{"formula": "NiAlCr4S8", "sg": "F-43m", "case": "at 300 K", "xc": "DFT-r2SCAN", "phonon frequency below which 50% of the heat is carried for a grain size of 100 nm [cm-1]": 85, "phonon frequency below which 90% of the heat is carried for a grain size of 100 nm [cm-1]": 199}